{"compound": "Cs2 Eu1 I6 Li1", "space_group": "Fm-3m, No. 225", "method": "r²SCAN+rVV10", "magnetic moment [Bohr magnetons per atom]": 0.60}